When O1-nickel dioxide is calculated with r²SCAN+rVV10 (remark: doubtful), the c lattice constant is 4.335 Å.